Simulation summary

compound  symmetry  theory  result
FeNbZr  Amm2  r²SCAN  nearest neighbours (Fe–Fe) 2.53 Å; nearest neighbours (Nb–Fe) 2.59 Å; nearest neighbours (Nb–Nb) 2.59 Å; nearest neighbours (Zr–Fe) 2.98 Å; nearest neighbours (Zr–Nb) 3.04 Å
ordered Mg2Sn0.5Si0.5  R-3m  r²SCAN  nearest neighbours (Mg–Si) 2.75 Å; nearest neighbours (Mg–Sn) 2.87 Å